## orthorhombic Si₂CN₄(100)/sillenite Bi₁₂SiO₂₀(100)
r²SCAN+rVV10 results
interface separation energy: 1.50 J m-2
minimum interfacial distance: 1.64 Å

## rhombohedral YOF(0001)/cubic CeO₂(111)
r²SCAN+rVV10 results
interface separation energy: 1.53 J m-2
minimum interfacial distance: 2.38 Å
dipole-induced potential shift at the interface: 0.488 eV